## chalcopyrite ZnSiAs2 [I-42d, no. 122]
HSE06+SOC results
undoped carriers of each sign (900 K): 1.4e+15 per cm³

## orthorhombic RuTe2
r2SCAN+SOC results
remark: The undoped crystal's own electrons and holes change the coefficient by 10 μV/K or more up to 10¹⁸ per cm³ at 600 K and up to 10¹⁹ at 900 K, and the second set's often at heavier doping and lower temperature too. Those values hang on the gap, and on giving electrons and holes the same relaxation time. r2SCAN usually makes a gap too narrow. HSE06 gives these bands a gap of 0.97 eV
undoped carriers of each sign (300 K): 2.5e+15 per cm³
undoped carriers of each sign (600 K): 7.6e+17 per cm³
undoped carriers of each sign (900 K): 7.7e+18 per cm³

## half-Heusler YPdSb [F-43m, no. 216]
r2SCAN+SOC results
remark: The undoped crystal's own electrons and holes change the coefficient by 10 μV/K or more up to 10¹⁸ per cm³ at 300 K, up to 10¹⁹ at 600 K and up to 10²⁰ at 900 K, and the second set's often at heavier doping and lower temperature too. Those values hang on the gap, and on giving electrons and holes the same relaxation time. HSE06 gives these bands a gap of 0.34 eV
undoped carriers of each sign (300 K): 4.4e+17 per cm³
undoped carriers of each sign (600 K): 8.5e+18 per cm³
undoped carriers of each sign (900 K): 3e+19 per cm³

## CuAsO3 [R-3, no. 148]
HSE06+SOC results
undoped carriers of each sign (600 K): 1e+17 per cm³
undoped carriers of each sign (900 K): 2.4e+18 per cm³